Computed values

| crystal | space group | system | functional | remark | result |
|---|---|---|---|---|---|
| 1T-zirconium disulfide | P-3m1 | conduction-band electrons | r²SCAN + SOC | The undoped crystal's own electrons and holes change the coefficient by 10 μV/K or more up to 10¹⁸ per cm³ at 900 K, and the second set's often at heavier doping and lower temperature too. Those values hang on the gap, and on giving electrons and holes the same relaxation time. r2SCAN usually makes a gap too narrow. HSE06 gives these bands a gap of 1.66 eV | maximum PF/τ at 300 K 23 ×10¹⁰ W/(m K² s); maximum PF/τ at 600 K 66 ×10¹⁰ W/(m K² s); maximum PF/τ at 900 K 110 ×10¹⁰ W/(m K² s) |
| orthorhombic lanthanum iodide | Cmcm | p-type carriers | HSE06 + SOC | - | maximum PF/τ at 300 K 4.0 ×10¹⁰ W/(m K² s); maximum PF/τ at 600 K 10 ×10¹⁰ W/(m K² s); maximum PF/τ at 900 K 18 ×10¹⁰ W/(m K² s) |
| BaV2O6 | C222 | holes | r²SCAN + SOC | - | maximum PF/τ at 300 K 7.1 ×10¹⁰ W/(m K² s); maximum PF/τ at 600 K 8.5 ×10¹⁰ W/(m K² s); maximum PF/τ at 900 K 8.4 ×10¹⁰ W/(m K² s) |
| ZrTi2Ni4As4 | Pm | electrons | HSE06 + SOC | - | maximum PF/τ at 300 K 1.5 ×10¹⁰ W/(m K² s); maximum PF/τ at 600 K 3.9 ×10¹⁰ W/(m K² s); maximum PF/τ at 900 K 2.9 ×10¹⁰ W/(m K² s) |
| hexagonal ScCuSi | P-62m | p-type carriers | r²SCAN + SOC | The undoped crystal's own electrons and holes change the coefficient by 10 μV/K or more up to 10²¹ per cm³ at 300 K, up to 10²¹ at 600 K and up to 10²¹ at 900 K, and the second set's often at heavier doping and lower temperature too. Those values, of which some even have their sign reversed, hang on the overlap, and on giving electrons and holes the same relaxation time. r2SCAN can close a real gap. HSE06 gives these bands no gap | maximum PF/τ at 900 K 1.2 ×10¹⁰ W/(m K² s) |
| ZnSiAsP | Cc | holes | r²SCAN + SOC | - | maximum PF/τ at 300 K 12 ×10¹⁰ W/(m K² s); maximum PF/τ at 600 K 42 ×10¹⁰ W/(m K² s); maximum PF/τ at 900 K 76 ×10¹⁰ W/(m K² s) |
| tetragonal LaAg2BiO2Se2 | P4mm | p-type carriers | r²SCAN + SOC | The undoped crystal's own electrons and holes change the coefficient by 10 μV/K or more up to 10¹⁸ per cm³ at 600 K and up to 10²⁰ at 900 K, and the second set's often at heavier doping and lower temperature too. Those values, of which some even have their sign reversed, hang on the gap, and on giving electrons and holes the same relaxation time. r2SCAN usually makes a gap too narrow. HSE06 gives these bands a gap of 0.92 eV | maximum PF/τ at 300 K 25 ×10¹⁰ W/(m K² s); maximum PF/τ at 600 K 41 ×10¹⁰ W/(m K² s); maximum PF/τ at 900 K 49 ×10¹⁰ W/(m K² s) |
| rhombohedral Y3BiO6 | R-3 | p-type carriers | r²SCAN + SOC | - | maximum PF/τ at 300 K 14 ×10¹⁰ W/(m K² s); maximum PF/τ at 600 K 16 ×10¹⁰ W/(m K² s); maximum PF/τ at 900 K 14 ×10¹⁰ W/(m K² s) |
| tetragonal MgZn3S4 | I-42m | p-type carriers | r²SCAN + SOC | - | maximum PF/τ at 300 K 18 ×10¹⁰ W/(m K² s); maximum PF/τ at 600 K 53 ×10¹⁰ W/(m K² s); maximum PF/τ at 900 K 87 ×10¹⁰ W/(m K² s) |
| hexagonal TmCuGe | P63/mmc | conduction-band electrons | r²SCAN + SOC | The undoped crystal's own electrons and holes change the coefficient by 10 μV/K or more up to 10²¹ per cm³ at 300 K, up to 10²¹ at 600 K and up to 10²¹ at 900 K, and the second set's often at heavier doping and lower temperature too. Those values hang on the overlap, and on giving electrons and holes the same relaxation time. r2SCAN can close a real gap. In the DFT code and without spin-orbit coupling, HSE06 gives these bands no gap | maximum PF/τ at 300 K 3.6 ×10¹⁰ W/(m K² s); maximum PF/τ at 600 K 15 ×10¹⁰ W/(m K² s); maximum PF/τ at 900 K 29 ×10¹⁰ W/(m K² s) |
| orthorhombic SrLa3MgAlO8 | Amm2 | p-type carriers | r²SCAN + SOC | - | maximum PF/τ at 300 K 20 ×10¹⁰ W/(m K² s); maximum PF/τ at 600 K 38 ×10¹⁰ W/(m K² s); maximum PF/τ at 900 K 50 ×10¹⁰ W/(m K² s) |
| Li2NiO2 | Immm | holes | HSE06 + SOC | - | maximum PF/τ at 300 K 23 ×10¹⁰ W/(m K² s); maximum PF/τ at 600 K 47 ×10¹⁰ W/(m K² s); maximum PF/τ at 900 K 59 ×10¹⁰ W/(m K² s) |
| monoclinic Pt3Si | - | p-type carriers | r²SCAN + SOC | The undoped crystal's own electrons and holes change the coefficient by 10 μV/K or more up to 10²¹ per cm³ at 300 K, up to 10²¹ at 600 K and up to 10²¹ at 900 K, and the second set's often at heavier doping and lower temperature too. Those values hang on the overlap, and on giving electrons and holes the same relaxation time | maximum PF/τ at 300 K 8.1 ×10¹⁰ W/(m K² s); maximum PF/τ at 600 K 18 ×10¹⁰ W/(m K² s); maximum PF/τ at 900 K 16 ×10¹⁰ W/(m K² s) |
| monoclinic BaCl2·2H2O | P21/c | conduction-band electrons | r²SCAN + SOC | - | maximum PF/τ at 300 K 2.7 ×10¹⁰ W/(m K² s); maximum PF/τ at 600 K 7.2 ×10¹⁰ W/(m K² s); maximum PF/τ at 900 K 13 ×10¹⁰ W/(m K² s) |
| monoclinic ZnSnSbAs | Cc | p-type carriers | r²SCAN + SOC | The undoped crystal's own electrons and holes change the coefficient by 10 μV/K or more up to 10¹⁸ per cm³ at 300 K, up to 10¹⁹ at 600 K and up to 10¹⁹ at 900 K, and the second set's often at heavier doping and lower temperature too. Those values, of which some even have their sign reversed, hang on the gap, and on giving electrons and holes the same relaxation time. r2SCAN usually makes a gap too narrow. HSE06 gives these bands a gap of 0.45 eV | maximum power factor divided by relaxation time at 300 K with a Seebeck coefficient magnitude of at least 100 μV/K 3.6 ×10¹⁰ W/(m K² s); maximum power factor divided by relaxation time at 600 K with a Seebeck coefficient magnitude of at least 100 μV/K 16 ×10¹⁰ W/(m K² s); maximum power factor divided by relaxation time at 900 K with a Seebeck coefficient magnitude of at least 100 μV/K 38 ×10¹⁰ W/(m K² s) |
| monoclinic LaScGe2O7 | C2 | conduction-band electrons | r²SCAN + SOC | - | maximum PF/τ at 300 K 2.9 ×10¹⁰ W/(m K² s); maximum PF/τ at 600 K 7.7 ×10¹⁰ W/(m K² s); maximum PF/τ at 900 K 13 ×10¹⁰ W/(m K² s) |
| hexagonal KMo3Se3 | P63/m | conduction-band electrons | r²SCAN + SOC | The undoped crystal's own electrons and holes change the coefficient by 10 μV/K or more up to 10²⁰ per cm³ at 300 K, up to 10²⁰ at 600 K and up to 10²¹ at 900 K, and the second set's often at heavier doping and lower temperature too. Those values hang on the overlap, and on giving electrons and holes the same relaxation time. r2SCAN can close a real gap. HSE06 gives these bands no gap | maximum PF/τ at 600 K 0.66 ×10¹⁰ W/(m K² s); maximum PF/τ at 900 K 1.4 ×10¹⁰ W/(m K² s) |
| monoclinic AgCdGaTe3 | Cm | conduction-band electrons | r²SCAN + SOC | The undoped crystal's own electrons and holes change the coefficient by 10 μV/K or more up to 10¹⁸ per cm³ at 600 K and up to 10¹⁹ at 900 K, and the second set's often at heavier doping and lower temperature too. Those values hang on the gap, and on giving electrons and holes the same relaxation time. r2SCAN usually makes a gap too narrow. HSE06 gives these bands a gap of 0.61 eV | maximum PF/τ at 300 K 6.4 ×10¹⁰ W/(m K² s); maximum PF/τ at 600 K 19 ×10¹⁰ W/(m K² s); maximum PF/τ at 900 K 33 ×10¹⁰ W/(m K² s) |
| trigonal La3Ga2AlO9 | P-3m1 | p-type carriers | r²SCAN + SOC | - | maximum PF/τ at 300 K 49 ×10¹⁰ W/(m K² s); maximum PF/τ at 600 K 82 ×10¹⁰ W/(m K² s); maximum PF/τ at 900 K 98 ×10¹⁰ W/(m K² s) |
| hexagonal SrAgAs | P63/mmc | p-type carriers | r²SCAN + SOC | The undoped crystal's own electrons and holes change the coefficient by 10 μV/K or more up to 10¹⁸ per cm³ at 300 K, up to 10¹⁹ at 600 K and up to 10¹⁹ at 900 K, and the second set's often at heavier doping and lower temperature too. Those values, of which some even have their sign reversed, hang on the gap, and on giving electrons and holes the same relaxation time. r2SCAN usually makes a gap too narrow. HSE06 gives these bands a gap of 0.32 eV | maximum PF/τ at 300 K 4.5 ×10¹⁰ W/(m K² s); maximum PF/τ at 600 K 13 ×10¹⁰ W/(m K² s); maximum PF/τ at 900 K 23 ×10¹⁰ W/(m K² s) |
| sphalerite (zinc sulphide) | - | conduction-band electrons | HSE06 + SOC | - | maximum PF/τ at 300 K 1.8 ×10¹⁰ W/(m K² s); maximum PF/τ at 600 K 5.0 ×10¹⁰ W/(m K² s); maximum PF/τ at 900 K 9.0 ×10¹⁰ W/(m K² s) |
| monoclinic potassium tetrabromozincate | P21 | p-type carriers | HSE06 + SOC | - | maximum PF/τ at 300 K 7.7 ×10¹⁰ W/(m K² s); maximum PF/τ at 600 K 17 ×10¹⁰ W/(m K² s); maximum PF/τ at 900 K 21 ×10¹⁰ W/(m K² s) |
| rhombohedral Ag3MoO3F3 | R3 | conduction-band electrons | r²SCAN + SOC | - | maximum PF/τ at 300 K 12 ×10¹⁰ W/(m K² s); maximum PF/τ at 600 K 22 ×10¹⁰ W/(m K² s); maximum PF/τ at 900 K 29 ×10¹⁰ W/(m K² s) |
| tetragonal Rb3MgH5 | I4/mcm | conduction-band electrons | r²SCAN + SOC | - | maximum PF/τ at 300 K 13 ×10¹⁰ W/(m K² s); maximum PF/τ at 600 K 35 ×10¹⁰ W/(m K² s); maximum PF/τ at 900 K 56 ×10¹⁰ W/(m K² s) |
| tetragonal ScZrTaO6 | P42nm | conduction-band electrons | HSE06 + SOC | - | maximum PF/τ at 300 K 20 ×10¹⁰ W/(m K² s); maximum PF/τ at 600 K 39 ×10¹⁰ W/(m K² s); maximum PF/τ at 900 K 48 ×10¹⁰ W/(m K² s) |
| YAlO3 | Pnma | electrons | r²SCAN + SOC | - | maximum PF/τ at 300 K 9.2 ×10¹⁰ W/(m K² s); maximum PF/τ at 600 K 24 ×10¹⁰ W/(m K² s); maximum PF/τ at 900 K 37 ×10¹⁰ W/(m K² s) |
| trigonal AgZnAlF6 | P-31c | p-type carriers | r²SCAN + SOC | The holes are so heavy that they may hop rather than move in bands, which the calculation assumes | maximum PF/τ at 300 K 15 ×10¹⁰ W/(m K² s) |
| Na2BeF4 | P21/c | electrons | HSE06 + SOC | - | maximum PF/τ at 300 K 3.3 ×10¹⁰ W/(m K² s); maximum PF/τ at 600 K 9.3 ×10¹⁰ W/(m K² s); maximum PF/τ at 900 K 17 ×10¹⁰ W/(m K² s) |
| tetragonal MgAl2SiN4 | I-42m | conduction-band electrons | HSE06 + SOC | - | maximum power factor divided by relaxation time at 600 K with a Seebeck coefficient magnitude of at least 100 μV/K 7.3 ×10¹⁰ W/(m K² s); maximum power factor divided by relaxation time at 900 K with a Seebeck coefficient magnitude of at least 100 μV/K 15 ×10¹⁰ W/(m K² s) |
| CdGeAsP | Cc | holes | r²SCAN + SOC | The undoped crystal's own electrons and holes change the coefficient by 10 μV/K or more up to 10¹⁸ per cm³ at 900 K, and the second set's often at heavier doping and lower temperature too. Those values hang on the gap, and on giving electrons and holes the same relaxation time. r2SCAN usually makes a gap too narrow. HSE06 gives these bands a gap of 1.06 eV | maximum PF/τ at 300 K 9.1 ×10¹⁰ W/(m K² s); maximum PF/τ at 600 K 31 ×10¹⁰ W/(m K² s); maximum PF/τ at 900 K 54 ×10¹⁰ W/(m K² s) |
| Sr2CaO3 | P-3m1 | holes | HSE06 + SOC | - | maximum PF/τ at 300 K 25 ×10¹⁰ W/(m K² s); maximum PF/τ at 600 K 68 ×10¹⁰ W/(m K² s); maximum PF/τ at 900 K 88 ×10¹⁰ W/(m K² s) |
| tetragonal Mg5TeSe4 | I-4m2 | p-type carriers | HSE06 + SOC | - | maximum PF/τ at 300 K 24 ×10¹⁰ W/(m K² s); maximum PF/τ at 600 K 39 ×10¹⁰ W/(m K² s); maximum PF/τ at 900 K 46 ×10¹⁰ W/(m K² s) |